Q: What does GGA-PBE give for niggliite (PtSn)?
A: The conventional cell volume is 84.96 Å³, the number of formula units Z is 2 and the volume per atom is 21.24 Å³.